Calculated properties

Ba2Sr5Bi3P2 in I4/mmm by r2SCAN+rVV10 -> energy above the ground-state hull 102 meV atom⁻¹, cohesive energy (E_coh) 3.53 eV atom⁻¹, density of states at the Fermi level 0.36 per eV per atom, unenhanced Sommerfeld coefficient γ 10.2 mJ/(mol K²), D_calc 4.90 g/cc, ΔH_f (incl. SOC) -1.120 eV atom⁻¹